{"compound": "tetragonal Ga2GeTe(001) surface", "space_group": "No. 122", "system": "terminated by half a plane of Ga over GeTe, from the bulk band edges", "method": "r²SCAN+rVV10", "conduction band minimum below the vacuum level [eV]": 3.85}
{"compound": "Mg8Pt2Cu", "space_group": "C2/m", "method": "r2SCAN meta-GGA", "electron occupation of the 5d subshell per platinum atom": 9.5, "Pt 5d-band center vs. E_F (occupied states) [eV]": -3.41, "electron occupation of the 3d subshell per copper atom": 9.9, "Cu 3d-band center vs. E_F (occupied states) [eV]": -3.14}
{"compound": "rhombohedral YCu2Al", "space_group": "No. 166", "method": "r2SCAN meta-GGA", "Y 4d contribution to N(E_F) in states per eV per Y atom": 0.63, "Cu 3d contribution to N(E_F) in states per eV per Cu atom": 0.072, "Al 3p contribution to N(E_F) in states per eV per Al atom": 0.37}
{"compound": "B2 MgLa", "space_group": "Pm-3m", "method": "r²SCAN-L", "density of states within about 0.2 eV of the Fermi energy [states/eV per atom]": 1.096, "avg. Fermi velocity v_F [10⁵ m/s]": 3.308}